Calculated properties

formula, symmetry, method, result
Cs3ReO5, Cmcm, r2SCAN meta-GGA, αe 7.37; hole Fröhlich coupling constant 25.2; mean polar LO phonon energy 29 meV
tetragonal potassium neodymium telluride (KNdTe4), P4/nbm, r²SCAN+rVV10 and r²SCAN, αe 0.776; polaron binding energy E_pol (electron) 14 meV; electron polaron effective mass 0.66 m_e; hole Fröhlich coupling constant 0.652; Eb (hole polaron) 12 meV; effective mass of the hole polaron 0.43 m_e
rhombohedral CuAlP2S6, R3, r²SCAN+rVV10 and r²SCAN, αe 0.558; polaron binding energy E_pol (electron) 22 meV; electron polaron effective mass 0.38 m_e; mean polar LO phonon energy 39 meV
orthorhombic calcium lutetium oxide (CaLu2O4), Pnma, r2SCAN meta-GGA, αe 3.25; polaron binding energy E_pol (electron) 186 meV; electron polaron effective mass 1.6 m_e; hole Fröhlich coupling constant 5.77; mean polar LO phonon energy 55 meV
BaNb2O6, Pbam, r2SCAN meta-GGA, αe 3.27; polaron binding energy E_pol (electron) 235 meV; electron polaron effective mass 2.9 m_e; mean polar LO phonon energy 71 meV
Y4Al4O11, Pm, r2SCAN meta-GGA, αe 3.49; polaron binding energy E_pol (electron) 273 meV; electron polaron effective mass 5.5 m_e; hole Fröhlich coupling constant 2.43; Eb (hole polaron) 188 meV; effective mass of the hole polaron 1.8 m_e
monoclinic lithium ytterbium chloride (LiYb2Cl5), C2/c, r2SCAN meta-GGA, αe 2.73; polaron binding energy E_pol (electron) 72 meV; electron polaron effective mass 0.66 m_e; mean polar LO phonon energy 25 meV
trigonal Sr3Al3TaSi2O14, P321, r2SCAN meta-GGA, αe 5.78; mean polar LO phonon energy 60 meV
orthorhombic Bi2MoO6, -, r2SCAN meta-GGA, αe 3.52; polaron binding energy E_pol (electron) 191 meV; hole Fröhlich coupling constant 4.42; Eb (hole polaron) 242 meV; mean polar LO phonon energy 51 meV
tetragonal BaNbO2N, P4mm, r2SCAN meta-GGA, αe 1.90; polaron binding energy E_pol (electron) 130 meV; electron polaron effective mass 0.96 m_e; mean polar LO phonon energy 68 meV
cubic BaZrO3, Pm-3m, r2SCAN meta-GGA, αe 2.28; polaron binding energy E_pol (electron) 163 meV; electron polaron effective mass 0.91 m_e; hole Fröhlich coupling constant 4.01; Eb (hole polaron) 295 meV; effective mass of the hole polaron 5.4 m_e
tetragonal strontium calcium zinc fluoride (SrCaZn2F8), I-4, r2SCAN meta-GGA, αe 5.31; polaron binding energy E_pol (electron) 220 meV; electron polaron effective mass 2.6 m_e; hole Fröhlich coupling constant 17.3; mean polar LO phonon energy 38 meV